* tetragonal KMnAs (P4/nmm): r2SCAN+rVV10 u_rms,∥c(K, 298 K) 0.124 angstrom, rms vibrational amplitude of potassium in a direction perpendicular to c at 298 K 0.126 angstrom, u_rms,∥c(Mn, 298 K) 0.104 angstrom, rms vibrational amplitude of manganese in a direction perpendicular to c at 298 K 0.096 angstrom, u_rms,∥c(As, 298 K) 0.102 angstrom, rms vibrational amplitude of arsenic in a direction perpendicular to c at 298 K 0.093 angstrom
* rhombohedral AlNpO3 (R-3c): HSE calculated smallest valence-to-conduction band separation at the same k-point 2.87 eV
* tetragonal GeF3 (P4_2/mcm): r²SCAN E_hull 52 meV/atom, cohesive energy (E_coh) 4.01 eV/atom, mass per unit volume 4.47 g/cm3
* trigonal LaNiPuO6 (P-31c): r2SCAN+U magnetic moment per atom 0.00 μ_B/atom
* melt-quenched amorphous Te53Si37Ge10: r2SCAN+rVV10 (remark: a learned potential made the glass) dens. 4.36 g/cm3
* monoclinic Bi2(SeO4)(TeO3)2 (C2/c): r²SCAN r.m.s. amplitude of vibration of selenium parallel to the a axis at 298 K 0.103 angstrom, b-axis RMS displacement of Se at 298 K 0.115 angstrom, u_rms,∥c(Se, 298 K) 0.105 angstrom, r.m.s. amplitude of vibration of oxygen parallel to the a axis at 298 K 0.147 angstrom, b-axis RMS displacement of O at 298 K 0.155 angstrom, u_rms,∥c(O, 298 K) 0.138 angstrom
* orthorhombic BaHgS2 (Pmc2_1): r2SCAN and r2SCAN+rVV10 maximum Pockels coefficient r_max 5.51 pm/V, largest EO figure of merit n³r 82.8 pm/V, largest n³r divided by the dielectric constant along the field 5.38 pm/V
* TiTaMnRu (P4mm): r²SCAN ε″ (interband, 3 eV) 28, ε″ (interband, 5 eV) 17
* tetragonal BaMnRuAs2 (I-4m2): r²SCAN magnitude of C_Q(Mn) 30.1 MHz, maximum manganese nuclear quadrupole resonance (NQR) frequency 9.03 MHz, electric field gradient V_zz at Ru -0.46 ×10²¹ V/m², η_Q(Ru) 0.00, magnitude of C_Q(Ru) 5.14 MHz, maximum ruthenium nuclear quadrupole resonance (NQR) frequency 1.54 MHz
* ScRe2O6 (P21/c): r²SCAN width of the hyperbolic region 0.25 eV, average interband ε₂ between 800 and 2500 nm 13
* orthorhombic NaGdTaNbO7 (Imma): HSE calculated energy gap 2.81 eV
* α-V2O5 (Pmmn): vdW-DF-cx calculated energy gap 1.78 eV; vs expt.: band gap = 2.1 eV
* γ′-tetracobalt nitride, at p = 8 GPa: GGA-PBEsol R at 589 nm 56.34 %, index of refraction at 589 nm 2.442, extinction coefficient κ (λ = 589 nm) 3.244, index of refraction at 193 nm 1.598, extinction coefficient κ (λ = 193 nm) 1.747
* Im-3m Li(110) on Cmcm FeAl6(001), fit 2: r2SCAN+rVV10 interface separation energy 1.88 J m-2, shortest nearest-neighbour distance across the interface 2.57 angstrom, ΔΦ (film relative to the substrate) -1.16 eV
* rhombohedral K3NaMgCl6 (R-3c): r2SCAN+rVV10 E_hull 0.0 meV/atom, cohesive energy (E_coh) 3.51 eV/atom, mass per unit volume 2.23 g/cm3
* monoclinic WMn3B4 (Pm): r²SCAN shear modulus 188 GPa, modulus of elasticity 453 GPa